Calculated properties

DFT (LDA) predicts that Co in an interstitial position in Nb5Ge (space group Cmmm) has a binding energy of one added Co atom of -1.58 eV, a volume that one added Co atom takes up of 13.8 Å³ and a change of the cell's net moment with one Co atom added of 0.00 μB.